{"compound": "TlI3", "space_group": "Pnma", "method": "HSE06", "conventional cell volume [Å³]": 692.8, "number of atoms in the cell": 16}
{"compound": "rhombohedral sodium nitrate (NaNO3)", "space_group": "R3m, rhombohedral", "method": "MACE-MPA-0 (machine-learned potential)", "cell volume V (hexagonal axes, 15 atoms) [Å³]": 196.8, "volume per atom [Å³]": 13.12}